Q: What does HSE06+BSE give for C$_{4}$Cl$_{3}$CoO$_{4}$Pb in R3, No. 146 (cell parameters taken from C$_{4}$Cl$_{3}$CoO$_{4}$Ge)?
A: The first bright exciton energy E$_{X}$ is 2.472 eV.

Q: What does G0W0+BSE give for CoAsO$_{4}$ in C2/m, No. 12 (pressurized to 4 GPa)?
A: The first bright exciton energy E$_{X}$ is 2.659 eV.

Task: estimate the HSE06+BSE result for delafossite CuAlO2 in R-3m (+3% biaxial strain in the (10-10) plane, other dimensions held).
Answer: first bright exciton energy E$_{X}$ 3.526 eV and index of refraction at 589 nm (excitons included) 2.462

Q: What does HSE06+BSE give for PtRbO$_{6}$I in P312, No. 149?
A: The first bright exciton energy E$_{X}$ is 3.214 eV.